Simulation summary

Within DFT-LDA, tetragonal TiTaCo6 in P4/mmm is found to have a conventional cell volume of 87.63 Å³ and a number of formula units Z of 1. Within HSE06+D3, monoclinic KSb5S8 in Pc is found to have a conventional cell volume (Z = 4) of 1350 Å³.